DFT results

Crystal; Symmetry; Method; Remark; Total magnetic moment [μB/formula unit]
monoclinic Se3Sn4Te; Pm; r²SCAN+rVV10; -; 0.00
melilite-type Ge2O7Sr2Zn; -; HSE06; -; 0.00
rhombohedral ISSm; R-3m; rev-vdW-DF2; other calculations of this phase find no net moment; 5.00
hexagonal In2O; P6_222; r2SCAN; -; 0.00
Li3Ni11As7; Pm; PBE; -; 0.00
NiNa2Mn2O6; R3; HSE06; another spin order may be lower; 2.00
tetragonal CuNi; P4/mmm; WC; -; 0.49
monoclinic BRbS3; P2_1/c; r2SCAN; -; 0.00
MnB2; P6/mmm; PBE; not the ground state; 1.80
monoclinic AsMn2O5; C2/c; r2SCAN; -; 0.00
monoclinic Bi2K4S; C2/m; r²SCAN+rVV10; -; 0.00
rhombohedral Co3MnSi4; R3; r2SCAN; -; 2.01
monoclinic AlCaLiN2; P2_1/c; r2SCAN; -; 0.00
rhombohedral Pt7ReRu8Sc15V; R3m; PBEsol; -; 0.00
orthorhombic InO; Pbca; r2SCAN; -; 0.00
Li2Ca4Hf9N14; P-3m1; r2SCAN; -; 0.00